First-principles data

Task: estimate the HSE result for Li4CuCo5O12 [C2/m, no. 12].
Answer: theoretical direct gap E_g^dir 1.05 eV

Task: estimate the r2SCAN with HSE06 band edges result for Ni on InP(110) (remark: this method failed a lab check: a barrier's change between two contacts on one III–V crystal; this method failed a lab check: a barrier's change between two nitrides or other such compounds on Si or Ge).
Answer: n-type barrier height 0.51 eV and p-type barrier height 0.83 eV
Experiment gives Ni on InP a Schottky barrier for electrons of 0.32 eV (300 K, n-type; average where reported values spread) and a Schottky barrier for holes of 0.96 eV ((110) face, 300 K, p-type, chemically etched surface, I-V).

Task: estimate the HSE result for the (111) surface of Rb2SnCl6 [Fm-3m] (ending in RbCl3 over Sn, from the bulk band edges).
Answer: surface ionization potential 7.8 eV

Task: estimate the r2SCAN+rVV10 result for C26H38N4NiO4 [P-1, no. 2].
Answer: E_above_hull 167 meV atom⁻¹, E_coh 4.62 eV per atom and ρ 1.47 g cm⁻³

Q: What does SevenNet-l3i5 (machine-learned potential) give for SrPtZnAl2 [I4mm, no. 107]?
A: The wavenumber of the lowest-lying optical phonon at the Brillouin zone centre (negative if imaginary) is 67.60 1/cm.

Task: estimate the r²SCAN result for PaBC [Cmcm, no. 63].
Answer: bulk modulus 218 GPa

Q: What does r²SCAN give for Ni6Cu5Sb [P2/m, no. 10]?
A: The minimum Ni–Cu interatomic distance is 2.46 Å and the minimum Ni–Sb interatomic distance is 2.53 Å.

Task: estimate the revPBE0 result for ordered Ge0.5Si0.5O2 [Cmmm, no. 65].
Answer: theoretical direct gap E_g,dir 6.059 eV